Computed values

Formula & Space group & Case & Method & Result & lab value \\
\hline
HgNbO3 & R-3 & - & r²SCAN+U & magnetic moment 0.00 μB/atom & - \\
Y$_2$O$_5$C & C2/c & - & r2SCAN & formation energy -3.09 eV/atom & - \\
NaB2F7 & C2/c & - & r²SCAN+rVV10 & volume 13.3 Å³/atom & - \\
AlSi$_{38}$BC$_{38}$N$_2$ & Pm & Sc on the Si site & r2SCAN & room-temperature width of the acceptor's emission band 0.49 eV; defect's Huang-Rhys factor 5.3 & - \\
Li4Tl2BiSb & P4/mmm & - & PBE & volume 22.6 Å³/atom & - \\
AlMoNbTi & F$\bar{4}$3m & on the lattice of TiNbMoRu & PBEsol & bulk modulus 213 GPa & - \\
Sc$_3$Sb & Pm$\bar{3}$n & - & a learned potential, which relaxed it where DFT didn't & volume, as a learned potential alone relaxes it 22.30 Å³ per atom; formation energy, as a learned potential alone relaxes it -0.507 eV per atom; energy above rivals, as a learned potential alone relaxes it 135 meV per atom & - \\
Zn$_2$Na$_2$Rb$_4$O$_5$ & C2/m & - & an independent-particle absorption spectrum (r²SCAN+rVV10, shifted to HSE06's gap) & birefringence at 589 nm 0.097; refractive index at 589 nm 1.80; calculated height of the onset of absorption above the band gap 0.04 eV & - \\
wurtzite InN & P6$_3$mc & +3.6% biaxial strain in the (0001) plane & PBEsol & bulk modulus 109 GPa & unstrained InN (wurtzite, P63mc): bulk modulus 139 GPa (from measured elastic constants) \\
K5Ti3O8 & P-1 & - & r²SCAN+rVV10 & formation energy -2.56 eV/atom & - \\
HgTlCl$_3$ & Pnma & - & r²SCAN+rVV10 & shear modulus 8 GPa; Young's modulus 21 GPa & - \\
Cr$_3$AlN$_4$ & Pm$\bar{3}$m & - & r2SCAN & volume 8.8 Å³/atom & - \\